First-principles data

Q: What does r²SCAN+rVV10 give for non-crystalline HfLaOxNy (Hf:La = 89:11, O:N = 95:5) (remark: a learned potential made the glass; this method failed its lab check; its conductivities tend to be low)?
A: The Allen-Feldman thermal conductivity at 300 K is 0.819 W/(m K) and the thermal diffusivity at 300 K is 0.330 mm²/s.

Q: What does r²SCAN+rVV10 give for non-crystalline Hf0.35Ti0.35Zr0.3O2 (remark: a learned potential made the glass; this method failed its lab check; its conductivities tend to be low)?
A: The Allen-Feldman thermal conductivity at 300 K is 0.923 W/(m K) and the thermal diffusivity at 300 K is 0.365 mm²/s.

Task: estimate the r²SCAN+rVV10 result for non-crystalline In0.58Si0.25Mg0.17O1.54 (remark: a learned potential made the glass; this method failed its lab check; its conductivities tend to be low).
Answer: Allen-Feldman thermal conductivity at 300 K 0.701 W/(m K) and thermal diffusivity at 300 K 0.293 mm²/s

Task: estimate the r²SCAN+rVV10 result for amorphous Ta54Zr46 oxide (remark: a learned potential made the glass; this method failed its lab check; its conductivities tend to be low).
Answer: Allen-Feldman thermal conductivity at 300 K 0.860 W/(m K) and thermal diffusivity at 300 K 0.357 mm²/s

Task: estimate the r²SCAN+rVV10 result for non-crystalline Al0.56Lu0.33Ti0.11O1.555 (remark: a learned potential made the glass; this method failed its lab check; its conductivities tend to be low).
Answer: Allen-Feldman thermal conductivity at 300 K 0.880 W/(m K) and thermal diffusivity at 300 K 0.361 mm²/s

Q: What does r²SCAN+rVV10 give for non-crystalline HfZrLaOxNy (Hf:Zr:La = 82:10:8, O:N = 58:42) (remark: a learned potential made the glass; this method failed its lab check; its conductivities tend to be low)?
A: The Allen-Feldman thermal conductivity at 300 K is 0.790 W/(m K) and the thermal diffusivity at 300 K is 0.328 mm²/s.

Task: estimate the r²SCAN+rVV10 result for non-crystalline In0.88W0.12O1.68 (remark: a learned potential made the glass; this method failed its lab check; its conductivities tend to be low).
Answer: Allen-Feldman thermal conductivity at 300 K 0.734 W/(m K) and thermal diffusivity at 300 K 0.301 mm²/s